r2SCAN predicts that PtAl4B in I41/amd has an average partial charge on platinum by Bader partitioning of -4.67 e, an average partial charge on aluminum by Bader partitioning of 1.99 e and an average partial charge on boron by Bader partitioning of -3.27 e. r2SCAN+U+rVV10 predicts that Cl<sub>8</sub>MnNaPb<sub>2</sub> in P2/m, monoclinic has an average partial charge on sodium by Bader partitioning of 0.89 e, an average partial charge on lead by Bader partitioning of 1.38 e, an average partial charge on manganese by Bader partitioning of 1.55 e and an average partial charge on chlorine by Bader partitioning of -0.65 e. r2SCAN+rVV10 predicts that Ag<sub>2</sub>Cl<sub>7</sub>K<sub>3</sub> in I4/mmm, tetragonal has an average partial charge on potassium by Bader partitioning of 0.89 e, an average partial charge on silver by Bader partitioning of 0.83 e and an average partial charge on chlorine by Bader partitioning of -0.62 e. r2SCAN+rVV10 gives C7H13N3 in P-1 an average partial charge on carbon by Bader partitioning of 0.44 e, an average partial charge on hydrogen by Bader partitioning of 0.05 e and an average partial charge on nitrogen by Bader partitioning of -1.24 e. r2SCAN predicts that SiSn<sub>2</sub>Zr<sub>6</sub> in P-62m, hexagonal has an average partial charge on zirconium by Bader partitioning of 1.00 e, an average partial charge on tin by Bader partitioning of -1.83 e and an average partial charge on silicon by Bader partitioning of -2.32 e. r2SCAN+U+rVV10 predicts that CsKMnCl4 in P21/m has an average partial charge on cesium by Bader partitioning of 0.88 e, an average partial charge on potassium by Bader partitioning of 0.87 e, an average partial charge on manganese by Bader partitioning of 1.36 e and an average partial charge on chlorine by Bader partitioning of -0.78 e. r2SCAN+rVV10 predicts that Cs<sub>2</sub>Pb<sub>2</sub>Se<sub>3</sub> in C2/c, monoclinic has an average partial charge on cesium by Bader partitioning of 0.77 e, an average partial charge on lead by Bader partitioning of 0.80 e and an average partial charge on selenium by Bader partitioning of -1.05 e. r2SCAN predicts that CoLa<sub>2</sub>Ni<sub>3</sub>Si<sub>4</sub> in P-4m2, tetragonal has an average partial charge on lanthanum by Bader partitioning of 1.53 e, an average partial charge on cobalt by Bader partitioning of -0.38 e, an average partial charge on nickel by Bader partitioning of -0.52 e and an average partial charge on silicon by Bader partitioning of -0.28 e. r2SCAN predicts that GeRhSc in P4/nmm, tetragonal has an average partial charge on scandium by Bader partitioning of 1.57 e, an average partial charge on rhodium by Bader partitioning of -0.81 e and an average partial charge on germanium by Bader partitioning of -0.76 e. r2SCAN+rVV10 predicts that K<sub>2</sub>NiTe<sub>2</sub> in Immm, orthorhombic has an average partial charge on potassium by Bader partitioning of 0.78 e, an average partial charge on nickel by Bader partitioning of 0.04 e and an average partial charge on tellurium by Bader partitioning of -0.79 e. r2SCAN+rVV10 gives C<sub>8</sub>H<sub>3</sub>F<sub>2</sub>NO in P2<sub>1</sub>2<sub>1</sub>2<sub>1</sub>, orthorhombic an average partial charge on carbon by Bader partitioning of 0.41 e, an average partial charge on hydrogen by Bader partitioning of 0.15 e, an average partial charge on oxygen by Bader partitioning of -1.16 e, an average partial charge on nitrogen by Bader partitioning of -1.23 e and an average partial charge on fluorine by Bader partitioning of -0.68 e. r2SCAN gives O<sub>4</sub>SiZn<sub>2</sub>-III in Pnma, orthorhombic an average partial charge on zinc by Bader partitioning of 1.36 e, an average partial charge on silicon by Bader partitioning of 3.31 e and an average partial charge on oxygen by Bader partitioning of -1.51 e.